{"formula": "Sr₂CrMnO₅", "sg": "Ima2", "xc": "PBE+U", "unit-cell volume [Å³]": 513.4, "number of formula units Z": 4}
{"formula": "Hf4Pt2In5", "sg": "P2/m", "xc": "DFT (PBEsol)", "conventional cell volume (11 atoms) [Å³]": 225.8}